DFT results

- RbAuH2 (#140): r²SCAN cell volume V 311.8 Å³, number of atoms in the cell 16, volume per atom 19.49 Å³
- MnFeVSb2(PO4)6 (#146): r2SCAN+U cell volume V (hexagonal axes) 1325 Å³, number of formula units Z 3, volume per atom 12.62 Å³
- PdSeS (#29): PBEsol cell volume V 236.4 Å³, number of atoms in the cell 12
- Zr4C3O (#221): HSE06 cell volume V (8 atoms) 100.7 Å³
- AuAg (#187): PBE cell volume V 35.81 Å³, number of atoms in the cell 2
- Rb2SrBeH6 (C2/m): r²SCAN cell volume V (40 atoms) 690.0 Å³
- NaTl3Fe2Cl8 (#5): r2SCAN+U+rVV10 cell volume V 775.6 Å³, number of atoms in the cell 28
- CaGa5 (#216): PET-MAD-S 1.6 (machine-learned potential) cell volume V (Z = 4) 472.9 Å³, volume per atom 19.71 Å³
- BaZrS3 (#194): r2SCAN+rVV10 cell volume V (Z = 2) 253.1 Å³
- C10H4ClNO2S2 (#62): r2SCAN+rVV10 cell volume V 939.2 Å³, number of atoms in the cell 80
- KPb2 (Fd-3m): PBE+D3(BJ) cell volume V (24 atoms) 834.1 Å³
- Hf6CuAl2 (#189): r²SCAN cell volume V (Z = 1) 177.1 Å³
- Zn2SO (#26): r²SCAN cell volume V (Z = 2) 122.3 Å³, volume per atom 15.29 Å³
- NaAlSi (P4/nmm): vdW-DF-cx cell volume V 125.6 Å³, number of atoms in the cell 6, volume per atom 20.94 Å³
- Ag2AuCu (P4/mmm): MACE-MPA-0 (machine-learned potential) cell volume V 66.11 Å³, number of atoms in the cell 4
- BaCuGa (#194): rev-vdW-DF2 cell volume V (6 atoms) 158.2 Å³, volume per atom 26.36 Å³
- Sc3InN4 (C2/c): PET-OMat-S (machine-learned potential) cell volume V 380.7 Å³, number of formula units Z 4
- Zr2PdCu (#123): MS-PBEl cell volume V (4 atoms) 71.47 Å³
- MgCN2 (I-42d): r2SCAN+rVV10 cell volume V (16 atoms) 121.3 Å³
- AuCuO (#67): PBE cell volume V 188.9 Å³, number of formula units Z 4, volume per atom 15.74 Å³
- NaAlSiSe4 (#82): rSCAN cell volume V 381.6 Å³, number of atoms in the cell 14
- PdRu3 (#221): PBEsol cell volume V 54.33 Å³, number of atoms in the cell 4, volume per atom 13.58 Å³
- C9H12ClN3O4 (#2): r2SCAN+rVV10 cell volume V (Z = 2) 518.5 Å³
- Cd2HgTe3 (#156): LDA cell volume V 196.8 Å³, number of atoms in the cell 6
- CdHgZn2S4 (P3m1): PET-OMAD-S (machine-learned potential) cell volume V 352.0 Å³, number of atoms in the cell 16
- PbGeBi2Te5 (#1): PET-OMAD-S (machine-learned potential) cell volume V (18 atoms) 592.8 Å³
- La3AcN2Te3 (#8): r2SCANh cell volume V (18 atoms) 538.9 Å³
- CsAcTe2 (#194): SevenNet-l3i5 (machine-learned potential) cell volume V (Z = 2) 374.5 Å³
- Pd4AuAgSn4 (Pm): LDA cell volume V (10 atoms) 186.5 Å³, volume per atom 18.65 Å³
- MoW3Te8 (#6): rVV10 cell volume V 323.9 Å³, number of formula units Z 1, volume per atom 26.99 Å³
- Cu2BeSiS3Se (#8): r²SCAN cell volume V (16 atoms) 277.0 Å³
- Ba2AgAu4Zn3 (#115): r²SCAN cell volume V (Z = 1) 231.6 Å³